Simulation summary

Task: estimate the r2SCAN result for Nb3 W1 [P4/mmm, #123].
Answer: magnetic moment 0.00 μB/formula unit

Q: What does r2SCAN give for Al1 Cs1 F5 Tl1 [P-6m2, #187]?
A: The magnetic moment is 0.00 μB/formula unit.